Calculated properties

compound  symmetry  system  method  result
triclinic TiZrO4  P1  -  r2SCAN  position of the strongest Raman peak 165 cm^-1; area fraction of the most intense Raman line in per cent 5; scattering efficiency per unit path length and solid angle of the strongest Raman peak 130 ×10⁻⁹ per cm per sr; Raman scattering efficiency integrated over the whole spectrum 2600 ×10⁻⁹ per cm per sr; isotropic average of the electronic dielectric tensor 5.57
rhombohedral Pb8ZnB6O18  R-3  calculated at 300 K  r2SCAN  cubic anharmonic force as a percentage of the harmonic force at classical thermal displacements 15
tetragonal PdMoNb14  P4/mmm  -  r2SCAN  real part ε_1 of the complex permittivity for 633 nm light -12; imaginary part of the relative permittivity at 633 nm 28
trigonal ZnCaSrF6  P-31c  calculated at 300 K  r2SCAN  wavenumber below which vibrational modes carry 50% of the heat current 44 cm^-1; wavenumber below which vibrational modes carry 90% of the heat current 147 cm^-1
CoMn3O8  R-3m  at 600 K  r2SCAN+U+rVV10  phonon thermal conductivity in the a direction inside one 100 nm grain 42 W m⁻¹ K⁻¹; phonon thermal conductivity in the b direction inside one 100 nm grain 42 W m⁻¹ K⁻¹; grain-interior phonon thermal conductivity parallel to c at 100 nm grain size 1.6 W m⁻¹ K⁻¹
B2 RuV  -  In incorporated on the vanadium sublattice, doped with 12.5% indium  PBEsol+DMFT  largest persistent d-electron local moment in the paramagnet 0.560 μB; instantaneous d-shell moment (maximum over sites) 1.930 μB
monoclinic Cs2HAsO4·2H2O  P21/c  -  HSE06  computed energy gap 6.06 eV
monoclinic PtMnSbO6  Pc  -  r2SCAN+U  N_V (300 K) 4.4e+20 cm⁻³; VB1–VB2 splitting in the spin channel of the VBM 0.24 eV; energy offset to the valence-band maximum of the other spin channel 0.47 eV